Computed values

Compound  Space group  Case  Functional  Result
Y2N  R-3m  spin-orbit: if heavy  r²SCAN  line resistivity at 8 nm linewidth and 300 K (square cross-section, r2SCAN with any spin-orbit coupling correction) 47.2 uOhm cm
YRhAl5  P4/mmm  spin-orbit: if heavy  r²SCAN  line resistivity at 8 nm linewidth and 300 K (square cross-section, r2SCAN with any spin-orbit coupling correction) 21.8 uOhm cm
NbSi  Cmcm  -  r²SCAN  line resistivity at 8 nm linewidth and 300 K (square cross-section, r2SCAN with any spin-orbit coupling correction) 32.6 uOhm cm; electron transport relaxation time τtr at 300 K (Drude model, r2SCAN, incl. any SOC correction) 5.1 fs; phonon contribution to the resistivity at 77 K from Ziman's formula with the r2SCAN functional and any spin-orbit coupling (SOC) correction 5.65 uOhm cm; bare plasma frequency from the r2SCAN functional, after any correction for spin-orbit effects 5.52 eV; phonon-limited TCR at 300 K (r2SCAN, including any SOC correction) 0.361 % per K; ratio of the largest to the smallest principal resistivity 1.70
Zr4CN  I41md  -  r²SCAN  line resistivity at 8 nm linewidth and 300 K (square cross-section, r2SCAN with any spin-orbit coupling correction) 51.7 uOhm cm; electron transport relaxation time τtr at 300 K (Drude model, r2SCAN, incl. any SOC correction) 10.5 fs; phonon contribution to the resistivity at 77 K from Ziman's formula with the r2SCAN functional and any spin-orbit coupling (SOC) correction 4.56 uOhm cm; bare plasma frequency from the r2SCAN functional, after any correction for spin-orbit effects 3.31 eV; phonon-limited TCR at 300 K (r2SCAN, including any SOC correction) 0.411 % per K; resistivity anisotropy ρ_max/ρ_min (r2SCAN, with any spin-orbit correction) 1.22
MnP-type RhAs  -  -  r²SCAN  line resistivity at 8 nm linewidth and 300 K (square cross-section, r2SCAN with any spin-orbit coupling correction) 57.6 uOhm cm; electron transport relaxation time τtr at 300 K (Drude model, r2SCAN, incl. any SOC correction) 9.0 fs; phonon contribution to the electrical resistivity at 77 K (Ziman formula) 9.06 uOhm cm; bare plasma frequency from the r2SCAN functional, after any correction for spin-orbit effects 3.17 eV; phonon-limited TCR at 300 K (r2SCAN, including any SOC correction) 0.357 % per K; resistivity anisotropy ρ_max/ρ_min (r2SCAN, with any spin-orbit correction) 2.35
La2Pd21P6  Fm-3m  -  r²SCAN  line resistivity at 8 nm linewidth and 300 K (square cross-section, r2SCAN with any spin-orbit coupling correction) 78.7 uOhm cm; electron transport relaxation time τtr at 300 K (Drude model, r2SCAN, incl. any SOC correction) 14.1 fs; phonon contribution to the resistivity at 77 K from Ziman's formula with the r2SCAN functional and any spin-orbit coupling (SOC) correction 11.11 uOhm cm; bare plasma frequency from the r2SCAN functional, after any correction for spin-orbit effects 2.40 eV; phonon-limited TCR at 300 K (r2SCAN, including any SOC correction) 0.358 % per K; resistivity anisotropy ρ_max/ρ_min (r2SCAN, with any spin-orbit correction) 1.00
LiHo4Al3  I4/mmm  -  r²SCAN  line resistivity at 8 nm linewidth and 300 K (square cross-section, r2SCAN with any spin-orbit coupling correction) 65.4 uOhm cm; electron transport relaxation time τtr at 300 K (Drude model, r2SCAN, incl. any SOC correction) 19.0 fs; phonon contribution to the resistivity at 77 K from Ziman's formula with the r2SCAN functional and any spin-orbit coupling (SOC) correction 11.26 uOhm cm; bare plasma frequency from the r2SCAN functional, after any correction for spin-orbit effects 2.05 eV; phonon-limited TCR at 300 K (r2SCAN, including any SOC correction) 0.358 % per K; ratio of the largest to the smallest principal resistivity 2.07
Zr2O  P312  -  r²SCAN  line resistivity at 8 nm linewidth and 300 K (square cross-section, r2SCAN with any spin-orbit coupling correction) 64.8 uOhm cm; electron transport relaxation time τtr at 300 K (Drude model, r2SCAN, incl. any SOC correction) 9.0 fs; phonon contribution to the resistivity at 77 K from Ziman's formula with the r2SCAN functional and any spin-orbit coupling (SOC) correction 15.66 uOhm cm; bare plasma frequency from the r2SCAN functional, after any correction for spin-orbit effects 2.13 eV; phonon-limited TCR at 300 K (r2SCAN, including any SOC correction) 0.384 % per K; resistivity anisotropy ρ_max/ρ_min (r2SCAN, with any spin-orbit correction) 5.64
Mo7Tc  Im-3m  spin-orbit: if heavy  r²SCAN  line resistivity at 8 nm linewidth and 300 K (square cross-section, r2SCAN with any spin-orbit coupling correction) 23.9 uOhm cm
Sc5Ti3N8  R-3m  -  r²SCAN  line resistivity at 8 nm linewidth and 300 K (square cross-section, r2SCAN with any spin-orbit coupling correction) 31.9 uOhm cm; electron transport relaxation time τtr at 300 K (Drude model, r2SCAN, incl. any SOC correction) 11.2 fs; phonon contribution to the resistivity at 77 K from Ziman's formula with the r2SCAN functional and any spin-orbit coupling (SOC) correction 0.78 uOhm cm; bare plasma frequency from the r2SCAN functional, after any correction for spin-orbit effects 5.25 eV; phonon-limited TCR at 300 K (r2SCAN, including any SOC correction) 0.491 % per K; resistivity anisotropy ρ_max/ρ_min (r2SCAN, with any spin-orbit correction) 1.03